RbNiSe₂O₈ in R3̄; hybrid DFT (HSE06); computed E_g (direct): 2.33 eV
AuCuTi in I4mm; DFT (r2SCAN); mean imaginary part of the interband dielectric function from 800 to 2500 nm: 28
Ag₄MgCa₂Ba in R3̄m; DFT (r2SCAN); elastic tensor component C11: 42.1 GPa; elastic tensor component C12: 34.5 GPa; elastic tensor component C13: 17.0 GPa; elastic tensor component C33: 33.6 GPa; elastic tensor component C44: 11.6 GPa; elastic tensor component C14: 2.2 GPa
tetragonal GaAgS₂, vacancy on the sulfur sublattice, in the growth that favours it most; r²SCAN with HSE06 band edges; formation energy (charge +2, Fermi level at VBM): 0.29 eV; formation energy (charge 0, Fermi level at VBM): 1.56 eV; formation energy (charge -1, Fermi level at VBM): 3.35 eV; formation energy (charge -2, Fermi level at VBM): 5.59 eV
HgAg₂GeSe₃S in Cm; r²SCAN+rVV10; electric field gradient V_zz at S: 12.8 ×10²¹ V/m²; asymmetry parameter of the electric field gradient at S: 0.33; abs(C_Q) for S: 21.5 MHz; highest S NQR frequency: 11.0 MHz
AlVMn₂ in P4/mmm; DFT (r2SCAN); heat of formation: -0.3 eV per atom
non-crystalline Ge₄₄In₁₁Se₂₇Te₁₈; r²SCAN with HSE06's shift (remark: a learned potential made the glass; this method failed a lab check: Tauc gap, between like materials); computed Tauc bandgap E_g: 0.393 eV
YAl4 in Imma; DFT (r2SCAN); n(Y 4d) per atom summed over filled states: 2.5; occupied Y 4d band centre relative to E_F: -2.45 eV; n(Al 3p) per atom summed over filled states: 2.1; occupied Al 3p band centre relative to E_F: -3.62 eV
C₂H₆Cl₅TaSe in Cmc2₁; SevenNet-0+D3(BJ) (machine-learned potential); atomic volume: 17 Å3/atom
GaCu₅Pd₂ in P4/mmm, (111) face; DFT (r2SCAN); specific surface energy: 1.6 J/m^2
Pd₂MgF₈ in C2/m; DFT (r2SCAN); CBM effective mass: 2.30 m_e
Na2NpTiS4 in P2/m; DFT (r2SCAN); Ti–S nearest-neighbor distance: 2.59 Å; Np–S nearest-neighbor distance: 2.70 Å; Na–S nearest-neighbor distance: 2.82 Å
RuW₂Ta₃ in P4/mmm; SevenNet-0 (machine-learned potential); atomic volume: 17 Å3/atom
InGeSe in R3̄m; hybrid DFT (HSE06); computed E_g (direct): 0.57 eV
Zn₃Ag₂Pt in Cmmm; DFT (r2SCAN); reflectivity for light of wavelength 450 nm: 35 %; reflectivity for light of wavelength 550 nm: 81 %; reflectivity for light of wavelength 633 nm: 88 %; reflectivity for light of wavelength 650 nm: 89 %
Ca4Cu3AuGa2 in Cm, -1% biaxial strain in the (001) plane; DFT-PBEsol; lowest ω_opt(Γ) (< 0 if imaginary): 63.59 cm^-1
Fe₁₂Gd₂P₇ in Pm; DFT (r2SCAN); shear modulus: 75.2 GPa; E: 187 GPa; negative ratio of transverse to axial strain: 0.25; crystal density: 7.32 g/cm³; B: 122 GPa; universal anisotropy index A^U: 0.28
AcBaON in Pca2₁; r²SCAN+rVV10; computed E_g (direct): 0.72 eV; bandgap calculated with spin–orbit coupling (SOC): 0.52 eV
Hf₂ScN in C222₁; DFT (r2SCAN); shear modulus: 78 GPa; E: 194 GPa
Ba2LaCu2CoO7 in Pmmm; r²SCAN+U; computed E_g (direct): 0.55 eV
Bi4Ti3O12 in Cc, electrons; r²SCAN + spin-orbit coupling; Seebeck coefficient at room temperature and a carrier concentration of 1e+18 cm⁻³: -503 uV/K; Seebeck coefficient at room temperature and a carrier concentration of 1e+19 cm⁻³: -305 uV/K; Seebeck coefficient at room temperature and a carrier concentration of 1e+20 cm⁻³: -109 uV/K; Seebeck coefficient at room temperature and a carrier concentration of 1e+21 cm⁻³: -38 uV/K
BaNiSb in P213; r²SCAN+rVV10; real part of the dielectric function at 633 nm: -0.06; imaginary relative permittivity (2nk) at 633 nm: 12
W2Co3Cu in R-3m; DFT (r2SCAN); atomic volume: 12 Å3/atom
Ti in P63/mmc; DFT (r2SCAN); number of interstitial electrons per formula unit: 0.02
Ni₃MgO₄ in Pm3̄m; DFT (r2SCAN); crystal density: 6.06 g/cm³; signed distance to the hull of all other phases (positive above): -11 meV/atom; E_coh per atom: 5.01 eV per atom
AlRu₃Mo₂ in P4/mmm; DFT-PBEsol; DOS within ~0.2 eV of E_F: 0.901 states/eV per atom; Voigt–Reuss–Hill shear modulus: 115.2 GPa; VRH Young's modulus: 302.8 GPa; elastic stiffness constant C11: 443.1 GPa; elastic stiffness constant C12: 134.1 GPa; elastic stiffness constant C13: 239.3 GPa
Rb3Dy3ZrS8 in R-3m; r²SCAN+rVV10; energy separation ΔE to the next valence band: 0.00 eV
Cu₂NiAg in Pmm2; DFT-PBEsol; atomic volume: 12 Å3/atom
Sc2Se3 in C2/c; vdW-DF3-opt1; computed band-gap energy: 0.6 eV; vs measured: Sc2Se3 (Fddd): band gap = 2.13 eV
Fr₃OI in Pm3̄m; DFT (r2SCAN); magnetic moment per atom: 0.0 μB/atom
C₁₀H₁₈N₂O₆Zn₂ in P2₁/c; hybrid DFT (HSE06); computed band-gap energy: 6.4 eV
La3RhGa3Ge2 in P-62m; DFT (r2SCAN); abs(C_Q) for Ge: 69.3 MHz; highest Ge NQR frequency: 11.6 MHz